| formula | space group | case | functional | formation energy with Fermi level at valence band top (charge +1) [eV] | formation energy with Fermi level at valence band top (charge 0) [eV] | formation energy with Fermi level at valence band top (charge -1) [eV] |
|---|---|---|---|---|---|---|
| zinc-blende AlP | F-43m | Be on Al's site, in the growth that favours it most | r²SCAN with HSE06 band edges | 1.76 | 1.54 | 1.68 |